Calculated properties

Compound & Symmetry & Case & Method & Remark & Result \\
\hline
amorphous Al89Nb11 oxide & - & - & r²SCAN+rVV10 & a learned potential made the glass; this method failed its lab check; its conductivities tend to be low & Allen-Feldman thermal conductivity at room temperature 1.37 W/m·K; thermal diffusivity at room temperature 0.555 mm²/s \\
rhombohedral barium titanate & R3m, rhombohedral & -1.6% (11-20) biaxial strain & DFT-LDA & - & energy difference ΔE with respect to the unstrained lattice 6.948 meV/atom; average in-plane stress (σxx + σyy)/2 (tensile > 0) -5.858 GPa \\
TaAs & I41md & +2% uniaxial strain along [100] & HISS & - & average volume per atom 17.1 Å³/atom \\
PuBaLiTe₃ & Cmcm, orthorhombic & - & r²SCAN+rVV10 & - & absolute value of eQV_zz/h at the barium nucleus 18.1 MHz; max. NQR freq. (Ba) 9.17 MHz \\
Cr₄GeTe₈ & F-43m, cubic & (110) face, top layer Te (out of CrTe₂), then CrTe (out of CrTe₂) and Cr₂GeTe₄ & r²SCAN+rVV10 & - & perpendicular relaxation of the outermost tellurium atoms away from the slab's central plane -0.11 angstrom \\
Mg(IO₃)₂ (magnesium iodate) & P2₁, monoclinic & 300 K & r²SCAN & - & lattice component of thermal conductivity (κl) 2.5 W/m·K; lattice thermal conductivity κ_pure of isotopically pure material 2.5 W/m·K; κ_lat (grain size 100 nm) 1.9 W/m·K; phonon thermal diffusivity Dph 1.2 mm²/s; isochoric volumetric heat capacity 2.12 MJ/(m³ K); heat-capacity-weighted anharmonic linewidth-to-frequency ratio in percent 2.4 \\
RuCoNiAl & I-4m2 & - & r²SCAN & - & average DOS within approximately ±0.4 eV of the Fermi level 0.689 states/eV per atom; spin polarisation of the electronic states near the Fermi level -38.20 %; largest atomic spin magnetic moment 1.962 μB \\
Cl (chlorine) & Cmce, orthorhombic & - & BSE on r²SCAN & - & Cl K-edge linear dichroism 1.04 Mb; energy of the first Cl K-edge peak below the conduction band minimum (BSE) 4.0 eV \\
AlGaFe & I4mm, tetragonal & neutral Fe antisite on the Ga site, periodic cell with 27 atoms & r²SCAN & - & net spin magnetisation per cell 15 μB; largest atomic spin magnetic moment 2.804 μB \\
Mg₂Si(111) grown on SrCl₂(111) & - & - & r²SCAN+rVV10 & - & work per unit area to separate the interface into two free surfaces 0.282 J/m2; shortest nearest-neighbor distance across the interface 2.73 angstrom; interface dipole Δ 0.531 eV \\
TlRhF4 & C2/c & - & r²SCAN & - & stiffness coefficient c46 -12.1 GPa \\
C12H10MgO5S & C2/c & - & r²SCAN+rVV10 & - & calculated band gap 3.45 eV \\
Ti₁₁Ba₄O₂₆ & P1, triclinic & - & HSE & - & calculated band gap with SOC 4.45 eV \\
amorphous La50Nb37Ta13 oxide & - & - & r²SCAN+rVV10 & a learned potential made the glass & harmonic specific heat at 500 K 0.424 J/g·K; harmonic specific heat at 600 K 0.436 J/g·K \\
Eu₂Li₆P₅ & I4/mmm, tetragonal & - & r²SCAN & - & Re εr at 633 nm wavelength 8.0; imaginary relative permittivity (2nk) at 633 nm 3.4 \\
Os₂TbSi₂ & I4/mmm, tetragonal & - & r²SCAN & - & plasma frequency 4.84 eV; Fermi velocity vF (rms) 5.46 ×10⁵ m/s; ρ0λ product 12.1 ×10⁻¹⁶ Ω m²; minimum unscreened plasma frequency 4.34 eV; ωp,max 5.70 eV; best-axis ρλ 9.06 ×10⁻¹⁶ Ω m² \\